Calculated properties

According to PBE, GdPd6Pt (Fm-3m) has a unit cell volume (32 atoms) of 526.4 Å³ and a volume per atom of 16.45 Å³.